r2SCAN predicts that LaPdGe2Si [I4mm] has a ΔE_hull of 23 meV atom⁻¹, a cohesive energy of the solid of 4.80 eV/atom, an electronic density of states at the Fermi level N(EF) of 0.24 per eV per atom, an unrenormalized Sommerfeld coefficient γ0 of 2.80 mJ/(mol K²) and a density ρ of 7.10 g cm⁻³. r2SCAN predicts that Ba3LaO4 [C2/m] has a ΔE_hull of 25 meV atom⁻¹, a cohesive energy of the solid of 5.54 eV/atom, an electronic density of states at the Fermi level N(EF) of 0.23 per eV per atom, an unrenormalized Sommerfeld coefficient γ0 of 4.32 mJ/(mol K²) and a density ρ of 6.40 g cm⁻³. r2SCAN+rVV10 gives beta-tellurium dioxide (TeO2) a Cv (T = 50 K) of 12.6 J/(mol K), a Cv (T = 100 K) of 27.6 J/(mol K), a Cv (T = 200 K) of 48.0 J/(mol K), a Cv (T = 298 K) of 58.8 J/(mol K), a Cv (T = 600 K) of 69.9 J/(mol K) and a Cv (T = 1000 K) of 72.9 J/(mol K). Measurements on TeO2 (P41212) find a heat capacity of 63.9 J/(mol K) (298 K). r2SCAN+U gives CuNiO2 [P6_3/mmc] a ΔE_hull of 123 meV atom⁻¹, an electronic density of states at the Fermi level N(EF) of 0.44 per eV per atom, an unrenormalized Sommerfeld coefficient γ0 of 4.20 mJ/(mol K²) and a density ρ of 6.06 g cm⁻³. PBEsol+DMFT predicts that ZrTiGe [P4/nmm] has a Sommerfeld coefficient of 7.662 mJ/(mol K²). PBEsol gives YMgPt2Sb2 [P-4m2] a mean linear expansion coefficient α at 300 K of 10.71 ppm/°C, a thermodynamic Grüneisen parameter γth at 300 K of 1.858, a molar heat capacity at constant pressure and 300 K of 147.42 J/(mol K) and a 298.15 K entropy of 229.20 J/(mol K). r2SCAN+rVV10 gives amorphous 71HfO2-19.7MgO-9.3Al2O3 (mol%) (remark: a learned potential made the glass) a S_vib at T = 300 K of 2.25 k_B per atom and a zero point energy EZP of 71.7 meV atom⁻¹. PBEsol+DMFT gives β-FeB [Pnma] a Sommerfeld coefficient of 22.06 mJ/(mol K²). Experimentally, it has a Sommerfeld coefficient of 10.33 mJ/(mol K²). r2SCAN gives Ba2Rh2Sn [C2/c] a ΔE_hull of 0.0 meV atom⁻¹, a cohesive energy of the solid of 4.14 eV/atom, an electronic density of states at the Fermi level N(EF) of 0.59 per eV per atom, an unrenormalized Sommerfeld coefficient γ0 of 6.90 mJ/(mol K²), a density ρ of 7.46 g cm⁻³ and a formation energy with SOC of -0.501 eV/atom. PBEsol+DMFT gives TaMoRu2Si2 [Pmm2] (1/1 SL) a Sommerfeld coefficient of 6.714 mJ/(mol K²). PBEsol+DMFT gives LaMoCuAl5 [C2] a Sommerfeld coefficient of 9.168 mJ/(mol K²). r2SCAN predicts that Ca3YZr2N6 [C2/m] has a ΔE_hull of 60 meV atom⁻¹, a cohesive energy of the solid of 5.79 eV/atom, an electronic density of states at the Fermi level N(EF) of 0.52 per eV per atom, an unrenormalized Sommerfeld coefficient γ0 of 14.5 mJ/(mol K²) and a density ρ of 4.76 g cm⁻³. r2SCAN gives PuPd6Au [P4/mmm] a ΔE_hull of 0.0 meV atom⁻¹, a cohesive energy of the solid of 4.34 eV/atom, an electronic density of states at the Fermi level N(EF) of 0.35 per eV per atom, an unrenormalized Sommerfeld coefficient γ0 of 6.56 mJ/(mol K²), a density ρ of 13.63 g cm⁻³ and a formation energy with SOC of -0.412 eV/atom. PBEsol+DMFT predicts that MoIr2Zn [Cmmm] has a Sommerfeld coefficient of 5.020 mJ/(mol K²). r2SCAN+rVV10 predicts that a-Si30B42C21H7 (2.500 g/cm3) (remark: a learned potential made the glass) has a S_vib at T = 300 K of 1.24 k_B per atom and a zero point energy EZP of 113 meV atom⁻¹. r2SCAN, quasi-harmonic to first order, at constant pressure, with the electrons' part, if any predicts that MgHf3N [Cmcm] has a CP (r²SCAN, T = 300 K) of 113.5 J/(mol K). r2SCAN predicts that CoPtSn4 [P4/mmm] has a ΔE_hull of 22 meV atom⁻¹, a cohesive energy of the solid of 4.11 eV/atom, an electronic density of states at the Fermi level N(EF) of 0.27 per eV per atom, an unrenormalized Sommerfeld coefficient γ0 of 3.78 mJ/(mol K²), a density ρ of 9.64 g cm⁻³ and a formation energy with SOC of -0.186 eV/atom. a learned potential, quasi-harmonic to first order, at constant pressure, without any electrons' part, on a structure that the potential relaxed and DFT didn't gives ilmenite magnesium titanate (MgTiO3) a Cp at 300 K (MLIP) of 91.5 J/(mol K). In experiments on MgTiO3 (R-3), the heat capacity is 91.19 J/(mol K) (298 K). r2SCAN predicts that Sr5AuZn2 [I4/mcm] has a ΔE_hull of 28 meV atom⁻¹, a cohesive energy of the solid of 2.21 eV/atom, an electronic density of states at the Fermi level N(EF) of 0.78 per eV per atom, an unrenormalized Sommerfeld coefficient γ0 of 14.72 mJ/(mol K²), a density ρ of 4.60 g cm⁻³ and a formation energy with SOC of -0.300 eV/atom. r2SCAN gives SrCa2Au3 [Cmmm] a ΔE_hull of 56 meV atom⁻¹, a cohesive energy of the solid of 3.49 eV/atom, an electronic density of states at the Fermi level N(EF) of 0.67 per eV per atom, an unrenormalized Sommerfeld coefficient γ0 of 9.42 mJ/(mol K²), a density ρ of 8.47 g cm⁻³ and a formation energy with SOC of -0.789 eV/atom. r2SCAN gives amorphous W50B38Nb12 alloy (remark: a learned potential made the glass) a S_vib at T = 300 K of 3.05 k_B per atom and a zero point energy EZP of 55.9 meV atom⁻¹. PBEsol+DMFT predicts that ZrCr2AlC2 [P63/mmc] has a Sommerfeld coefficient of 38.742 mJ/(mol K²). PBEsol+DMFT gives the (010) surface of PdNi3 [C2/m] (3.9 Å film) a Sommerfeld coefficient of 166.92 mJ/(mol K²). PBEsol+DMFT gives Pd4Se [P-42_1c] a Sommerfeld coefficient of 5.810 mJ/(mol K²). r2SCAN+U gives SrLa3Cr4O12 [Cm] a ΔE_hull of 7 meV atom⁻¹, an electronic density of states at the Fermi level N(EF) of 0.22 per eV per atom, an unrenormalized Sommerfeld coefficient γ0 of 10.2 mJ/(mol K²) and a density ρ of 6.48 g cm⁻³. r2SCAN predicts that Sc2Pt2In [P4/mbm] has a ΔE_hull of 1 meV atom⁻¹, a cohesive energy of the solid of 5.51 eV/atom, an electronic density of states at the Fermi level N(EF) of 0.51 per eV per atom, an unrenormalized Sommerfeld coefficient γ0 of 5.95 mJ/(mol K²), a density ρ of 10.38 g cm⁻³ and a formation energy with SOC of -1.124 eV/atom. r2SCAN predicts that SmCo3Ga2 [P6/mmm] has a ΔE_hull of 113 meV atom⁻¹, an electronic density of states at the Fermi level N(EF) of 0.60 per eV per atom, an unrenormalized Sommerfeld coefficient γ0 of 8.52 mJ/(mol K²), a density ρ of 8.56 g cm⁻³ and a net magnetic moment excluding 4f moments of 0.00 μB per formula unit. r2SCAN gives amorphous Ni66Si27P7 alloy (remark: a learned potential made the glass; some cells are partly ordered) a S_vib at T = 300 K of 3.25 k_B per atom and a zero point energy EZP of 43.4 meV atom⁻¹. r2SCAN predicts that Pd2Al3 with Co on 1 of 8 Pd sites has an excess volume relative to the pure elements of 1.76 %, a formation enthalpy of -0.7568 eV/atom and an energy relative to competing phases of 0.0122 eV/atom. r2SCAN predicts that SrPtAsO6 [P312] has a ΔE_hull of 61 meV atom⁻¹, a cohesive energy of the solid of 4.59 eV/atom, an electronic density of states at the Fermi level N(EF) of 0.35 per eV per atom, an unrenormalized Sommerfeld coefficient γ0 of 7.38 mJ/(mol K²), a density ρ of 6.27 g cm⁻³ and a formation energy with SOC of -1.557 eV/atom. PBEsol gives PbCd2SSe2 [P-3m1] a lowest optical-branch frequency at the BZ center (negative for an imaginary mode) of 56.96 cm-1, a mean linear expansion coefficient α at 300 K of 19.87 ppm/°C, a linear thermal expansivity normal to the c-axis at 300 K of 18.65 ppm/°C, a c-axis coefficient of thermal expansion (CTE) at 300 K of 22.30 ppm/°C, a thermodynamic Grüneisen parameter γth at 300 K of 2.357 and a molar heat capacity at constant pressure and 300 K of 152.04 J/(mol K). PBEsol+DMFT gives BaIr2Ni [R-3m] a Sommerfeld coefficient of 0.892 mJ/(mol K²).